First-principles data

Task: estimate the SevenNet-0 (machine-learned potential) result for NbMoN2 [P-6m2].
Answer: cell volume 43.06 Å³, number of formula units Z 1 and volume per atom 10.77 Å³

Q: What does PET-MAD-S 1.6 (machine-learned potential) give for Zr5CN4 [R-3m]?
A: The cell volume V (hexagonal axes, Z = 3) is 370.5 Å³.

Task: estimate the LDA result for AuAgTe2 [P3m1].
Answer: unit-cell volume 114.1 Å³ and number of formula units Z 1

Q: What does r2SCAN+U+rVV10 give for GaCoBiO6 [P321]?
A: The conventional cell volume is 281.1 Å³ and the number of formula units Z is 3.